When Ba4Fe2S4I5 (space group I4/m) is calculated with a test of r²SCAN+rVV10's magnetic order (no splitting calculated), the HSE06 mean altermagnetic band splitting is 0.000 eV.

When tetragonal MoSrO$_{4}$ is calculated with HSE06, the calculated minimum direct band gap is 5.25 eV.